DFT-LDA gives fcc Ag a unit cell volume of 65.17 Å³ and a number of atoms in the cell of 4.
rMS-RPBEl gives Heusler Rh2CuSn a unit cell volume of 233.2 Å³ and a number of atoms in the cell of 16.
r²SCAN+U gives Li2MnSnO4 (P2/c) a unit cell volume of 165.8 Å³, a number of formula units Z of 2 and a volume per atom of 10.36 Å³.
r2SCAN meta-GGA predicts that Ba24RuV7O40 (Imm2) has a unit cell volume of 2539 Å³ and a number of atoms in the cell of 144.
r²SCAN+rVV10 gives Tl2TiO3 (Pnma) a unit cell volume of 446.9 Å³ and a number of formula units Z of 4.
DFT (PBEsol) predicts that CrB3 (R-3m) has a unit cell volume (hexagonal axes, 24 atoms) of 186.5 Å³.
r²SCAN+rVV10 predicts that MgZnSeS (P1) has a unit cell volume of 175.8 Å³, a number of atoms in the cell of 8 and a volume per atom of 21.98 Å³.
DFT (PBE) predicts that Ga2Al3P5 (I-4m2) has a unit cell volume of 417.2 Å³ and a number of atoms in the cell of 20.
r2SCAN meta-GGA gives PbMnF6 (R-3m) a unit cell volume (hexagonal axes) of 304.6 Å³ and a number of formula units Z of 3.
GFN1-xTB (tight binding) gives In5AlN6 (P3m1) a unit cell volume of 198.6 Å³ and a number of formula units Z of 1.
PET-OMat-S (machine-learned potential) predicts that ZrTiB4 (Immm) has a unit cell volume of 114.1 Å³ and a number of formula units Z of 2.
r²SCAN+D3 gives jalpaite (Ag3CuS2) a unit cell volume of 840.5 Å³ and a number of formula units Z of 8.
SG4 predicts that TaTiSi2 (Amm2) has a unit cell volume of 117.7 Å³ and a number of formula units Z of 2.
CHGNet 0.3.0+D3(BJ) (machine-learned potential) predicts that InGaS2 (P-3m1) has a unit cell volume of 372.6 Å³, a number of atoms in the cell of 16 and a volume per atom of 23.29 Å³.
r2SCAN meta-GGA predicts that La2PtLi (Pmc21) has a unit cell volume (Z = 2) of 212.7 Å³ and a volume per atom of 26.58 Å³.
DFT (PBEsol) gives hexagonal perovskite CsMgCl3 a unit cell volume (Z = 2) of 275.6 Å³ and a volume per atom of 27.56 Å³.